Calculated properties

When the TaTe2(20-1)/Cu2ZnSiS4(010) interface is calculated with r2SCAN+rVV10 with HSE06 band edges (remark: this method failed a lab check: a barrier's change between two metals on one substrate), the Schottky barrier Φn is 1.99 eV and the Schottky barrier Φp is 0.71 eV. We ran r2SCAN+rVV10 with HSE06 band edges on polar orthorhombic hafnia-type HfO2(210) with a CuPd(110) overlayer and found that its Schottky barrier Φn is 3.08 eV. We ran r2SCAN+rVV10 with HSE06 band edges on the ScPd3(111)/SiO2(101) (P41212) interface (remark: this method failed a lab check: a barrier's change between two metals on one substrate) and found that its Schottky barrier Φn is 3.14 eV and its Schottky barrier Φp is 4.42 eV. When the ThN(111)/Sr2NBr(0001) interface, fit 3 is calculated with r2SCAN+rVV10 with HSE06 band edges (remark: this method failed a lab check: a barrier's change between two metals on one substrate), the Schottky barrier Φn is 0.903 eV and the Schottky barrier Φp is 1.98 eV. When Dy on ZnSe(001) is calculated with r2SCAN with HSE06 band edges (remark: this method failed a lab check: a barrier's change between two contacts on one III–V crystal; this method failed a lab check: a barrier's change between two nitrides or other such compounds on Si or Ge; 4f levels left out), the Schottky barrier Φn is 0.33 eV and the Schottky barrier Φp is 1.96 eV. We ran r2SCAN+rVV10 with HSE06 band edges on Fm-3m Co(110) on Fm-3m MgO(100), fit 2 (remark: this method failed a lab check: a barrier's change between two metals on one substrate) and found that its Schottky barrier Φn is 2.98 eV and its Schottky barrier Φp is 3.72 eV. When Pm-3m LiTl(100) on Cmc21 Rb2Se3(010) is calculated with r2SCAN+rVV10 with HSE06 band edges (remark: this method failed a lab check: a barrier's change between two metals on one substrate), the Schottky barrier Φn is 0.17 eV and the Schottky barrier Φp is 1.38 eV. When the interface between CoSi and AlN(0001) is calculated with r2SCAN with HSE06 band edges (remark: this method failed its lab check), the Schottky barrier Φn is 2.51 eV and the Schottky barrier Φp is 3.10 eV.